| crystal | symmetry | case | functional | remark | result |
|---|---|---|---|---|---|
| CrB-type LaGa | - | - | r²SCAN | - | surface energy of the lowest termination of the easiest face 0.55 J/m²; work function of the lowest termination of the easiest face 2.53 eV |
| SrPbTe$_{2}$ | No. 123 | - | r2SCAN+rVV10 | - | electron density of states mass 0.36 m_e; effective density of conduction states at 300 K 5.5e+18 per cm³; distance to the next conduction band 0.07 eV; hole mass 0.25 m_e; hole density of states mass 0.72 m_e; effective density of valence states at 300 K 1.5e+19 per cm³ |
| MgCuAs | I41md | - | GGA-PBEsol | - | formation energy -0.22 eV/atom |
| Sr$_{2}$PO$_{3}$N | No. 62 | lanthanum on the strontium site ($\mathrm{La_{Sr}}$), 4c site at fractional coordinates (0.01, 0.25, 0.2), growth optimized for forming this defect | r2SCAN with HSE06 band edges | further charges may be stable | formation energy with Fermi level in mid gap 0.16 eV |
| LaCuSe$_{2}$ | No. 14 | hydrogen in an interstitial position ($\mathrm{H_{i}}$), growth conditions giving the lowest defect formation energy | r2SCAN with HSE06 band edges | - | formation energy with Fermi level in mid gap 1.54 eV |
| Ta2WMoC4 | P3m1 | - | HSE | - | density of states within about 0.2 eV of the Fermi level 0.515 states/eV per atom |
| Pb$_{2}$GeBr$_{6}$ | No. 162 | - | HSE | - | calculated smallest direct gap 2.964 eV; hole mass (harmonic mean over directions) 0.943 m_e |
| BaSb$_{2}$O$_{6}$ | No. 162 | molybdenum on the antimony site ($\mathrm{Mo_{Sb}}$), growth conditions giving the lowest defect formation energy | r2SCAN with HSE06 band edges | - | formation energy with Fermi level at valence band top (charge +1) -1.92 eV; formation energy with Fermi level at valence band top (charge 0) 1.13 eV; formation energy with Fermi level at valence band top (charge -1) 6.10 eV |